{"compound": "Pd6AuZn2(010) slab", "space_group": "Fmmm", "system": "10.9 Å slab", "method": "HSE06", "computed energy gap [eV]": 0.00}
{"compound": "C10H10ClNO4", "space_group": "P21/m", "method": "HSE06", "computed energy gap [eV]": 3.98}
{"compound": "Mg3Ag", "space_group": "Pm-3m", "experiment": "Mg3Ag (phase not stated): band gap = 0 eV (metallic, no gap)", "method": "PBEsol", "computed energy gap [eV]": 0.00}
{"compound": "Ta5S2", "space_group": "I4/mmm", "method": "rev-vdW-DF2", "computed energy gap [eV]": 0.00}
{"compound": "CdFeCl14", "space_group": "P1", "method": "HSE06", "computed energy gap [eV]": 0.73}
{"compound": "Tl2SnTe", "space_group": "I-42d", "method": "LDA", "computed energy gap [eV]": 0.00}
{"compound": "SnTaNbO6", "space_group": "Cm", "system": "biaxially strained by -1% in the (001) plane", "method": "PBEsol", "computed energy gap [eV]": 1.91}
{"compound": "In2Se2S", "space_group": "I4_1md", "method": "HSE06", "computed energy gap [eV]": 2.33}
{"compound": "BaSrTi2O6", "space_group": "P4/mmm", "system": "lattice fixed to that of BaSrZr2O6", "experiment": "Ba0.5Sr0.5TiO3 (alloy, Pm-3m): optical gap = 3.05 eV (film, spin-coated at 5500 rpm on Si, annealed at 850 C, Tauc plot from reflectance)", "method": "PBEsol+U", "computed energy gap [eV]": 1.69}
{"compound": "Cu2ZnI3Cl", "space_group": "Cm", "method": "DD-r2SCANH+SOC", "computed energy gap [eV]": 3.30}
{"compound": "Ag2InAs", "space_group": "Pmm2", "method": "r2SCAN+rVV10", "computed energy gap [eV]": 0.00}
{"compound": "C6H18O8P2Zn", "space_group": "C2/c", "method": "HSE06", "computed energy gap [eV]": 7.20}
{"compound": "CsYHgSe3(110) slab", "space_group": "Cmcm", "system": "8.1 Å slab", "experiment": "bulk CsYHgSe3 (orthorhombic, Cmcm): band gap = 2.54 eV (single crystal, (001) face, measured on (001) crystal face)", "method": "PBEsol", "computed energy gap [eV]": 2.20}
{"compound": "Zr2Mo2CN3", "space_group": "Cmmm", "system": "lattice fixed to that of Zr2Nb2CN3", "method": "r²SCAN", "computed energy gap [eV]": 0.00}
{"compound": "AuPb", "space_group": "P6_3/mmc", "method": "r²SCAN", "computed energy gap [eV]": 0.00}
{"compound": "LiInTe2", "space_group": "P-3m1", "system": "+1.5% uniaxial strain along [11-20], other dimensions held", "experiment": "unstrained LiInTe2 (chalcopyrite, I-42d): band gap = 1.46 eV", "method": "GW (G0W0@HSE06)", "computed energy gap [eV]": 0.95}
{"compound": "CuCN2(100) slab", "space_group": "Cmcm", "system": "5.9 Å slab", "method": "r²SCAN", "computed energy gap [eV]": 0.00}
{"compound": "Cr3N(11-20) slab", "space_group": "P6_322", "system": "4.6 Å slab", "method": "PBEsol", "computed energy gap [eV]": 0.00}
{"compound": "calcite-type VBO3", "method": "HSE06", "computed energy gap [eV]": 2.81}
{"compound": "Be3TeSe2", "space_group": "Cc", "method": "G0W0 with spin-orbit coupling", "computed energy gap [eV]": 3.50}
{"compound": "body-centered cubic Sn", "system": "at 3 gigapascals", "experiment": "Sn (α (gray tin)) at ambient pressure: band gap = 0.0 eV", "method": "vdW-DF2", "computed energy gap [eV]": 0.00}
{"compound": "FePd4Pt4", "space_group": "C2/m", "method": "PBEsol+DMFT", "computed energy gap [eV]": 0.00}
{"compound": "Cs5H3Br2", "space_group": "C2/m", "method": "HSE06", "computed energy gap [eV]": 3.83}
{"compound": "NiHf3S6", "space_group": "R-3", "method": "HSE06", "computed energy gap [eV]": 0.00}